Simulation summary

Formula & Space group & Theory & Remark & Result \\
\hline
tetragonal MgGaAl$_2$ intermetallic & P4/mmm & r2SCAN meta-GGA & - & Fermi-level density of states 0.31 per eV per atom \\
Ca2CrSiO7·3H2O & R3, rhombohedral & r2SCAN+rVV10 & - & formation energy per atom -2.0 eV/atom \\
tetragonal La$_2$RhIn$_4$Pb$_2$ intermetallic & I4/mmm & MACE-MPA-0 (machine-learned potential) & - & V/N 27 Å³ per atom \\
tetragonal CsAuBrCl$_2$ & I4/mmm & r2SCAN+rVV10 & - & splitting of the top two valence bands 0.73 eV \\
trigonal Y$_2$ZnGa$_3$ intermetallic & P3m1 & r2SCAN meta-GGA & - & electric field gradient (EFG) V$_{zz}$ at zinc nuclei 7.22 ×10²¹ V/m²; EFG asymmetry parameter η at the Zn site 0.00; magnitude of the Zn quadrupole coupling constant 21.3 MHz; max. NQR freq. (Zn) 6.39 MHz \\
orthorhombic Na$_4$Hf$_3$O$_7$(O$_2$) & P2$_1$2$_1$2$_1$ & r2SCAN0 & without LO-TO splitting & maximum zone-center phonon frequency (no LO-TO splitting) 1054 cm-1 \\
TiZnCu2S4 & No. 121 & HSE06+SOC & - & intrinsic carrier concentration at 900 K 1.5e+16 cm⁻³ \\
triclinic C$_2$H$_8$Ag$_2$ClN$_5$O$_3$S$_2$ & P-1 & r2SCAN+rVV10 & - & bulk modulus 17.6 GPa \\